Simulation summary

Tl3La2TmS6 (space group C2/m) / r2SCAN+rVV10 / distance to the next valence band 1.03 eV
MoCo5Ga4 (space group P4/mmm) / r2SCAN / resistivity times mean free path along worst axis 42.9 ×10⁻¹⁶ Ω m² / spin polarisation of current 0.0 %